First-principles data

CsTlTeSe₃ [Cmcm, No. 63]
functional: r2SCAN+rVV10
mean Bader basin volume (Cs): 40.3 Å³
mean Bader basin volume (Tl): 34.8 Å³
mean Bader basin volume (Te): 27.7 Å³
mean Bader basin volume (Se): 41.3 Å³

α-zirconium [P6₃/mmc, No. 194]
functional: r2SCAN meta-GGA
resistivity at 300 K (a): 45 μΩ cm
resistivity at 300 K (c): 38 μΩ cm
measured: resistivity 40 μΩ cm (α hcp)

In₂B₃N₅ [I4̄m2, No. 119], 2 GPa
functional: r2SCAN meta-GGA
lowest optical phonon at the zone centre (negative if imaginary): 37.76 cm⁻¹

Ag₂In₂GeS₆ [Cc, No. 9]
functional: r2SCAN meta-GGA
shear modulus: 17 GPa
Young's modulus: 45 GPa

In₂BiSbS₄ [P2/m, No. 10]
functional: HSE06 hybrid DFT
calculated band gap: 0.00 eV

CdCl2-type cobalt chloride, 600 K
functional: r2SCAN+U+rVV10
median speed (heat carriers along the best direction): 2.4 km/s
median lifetime (heat carriers along the best direction): 2.3 ps

KRu₂O₆ [P3̄1m, No. 162]
functional: r2SCAN meta-GGA
quadrupole coupling size (Ru): 17.5 MHz
highest NQR line (Ru): 5.15 MHz
field gradient Vzz (O): -4.13 ×10²¹ V/m²
field gradient's asymmetry (O): 0.42
quadrupole coupling size (O): 2.56 MHz
highest NQR line (O): 0.743 MHz

cubic YZn(100)/chalcopyrite CaGeN₂(100) interface, lattice match 2
functional: r2SCAN+rVV10
shortest distance across: 2.06 Å
interface dipole: -0.0378 eV

scandium(III) selenide (Sc₂Se₃) [C2/m, No. 12], vacancy on the selenium sublattice (V_Se), site multiplicity 4, Wyckoff letter i, coordinates 0.26, 0, 0.75
functional: DD-RSH-CAM
remark: further charges may be stable
transition level above valence band (+2/+1): 1.60 eV
transition level below conduction band (+2/+1): 0.05 eV
transition level above valence band (+1/0): 1.63 eV
transition level below conduction band (+1/0): 0.01 eV

InYTe₂ [R3m, No. 160]
functional: r2SCAN meta-GGA
volume: 34.5 Å³/atom

AuAg₄ [Immm, No. 71]
functional: EAM (force field)
bulk modulus: 109 GPa

CdInPS [R3m, No. 160], P 2p XPS peak, reference: CoP, in space group 62
functional: r2SCAN meta-GGA
binding energy from the valence band top: 127.41 eV
binding energy shift: -2.09 eV
initial state part of the shift: -2.51 eV
screening part of the shift: 0.42 eV